DFT results

PBEsol+DMFT predicts that 1T-Nb₂CS₂ in No. 164 (at 1 GPa) has an electronic heat capacity coefficient γ of 3.235 mJ/(mol K²).
DFT-r2SCAN gives La2CS in R-3m an energy above hull of 70 meV/atom, a cohesive energy of 5.92 eV/atom, a states at Fermi level of 0.07 per eV per atom, an unenhanced Sommerfeld coefficient of 0.68 mJ/(mol K²) and a density of 5.65 g/cm³.
DFT-r2SCAN predicts that nickel-zirconium-titanium-phosphorus glass (34 at.% Ni, 25 at.% Zr, 24 at.% Ti and 17 at.% P) (remark: a learned potential made the glass) has a states at Fermi level of 0.77 per eV per atom and a bare Sommerfeld coefficient of 2.2 ×10⁻⁴ k_B/K per atom.
DFT-r2SCAN predicts that Bi4V2O11 in P-1 has a vibrational entropy (50 K) of 61 J/(mol K), a vibrational entropy (100 K) of 156 J/(mol K), a vibrational entropy (200 K) of 320 J/(mol K), a vibrational entropy (298 K) of 445 J/(mol K), a vibrational entropy (600 K) of 706 J/(mol K) and a vibrational entropy (1000 K) of 911 J/(mol K).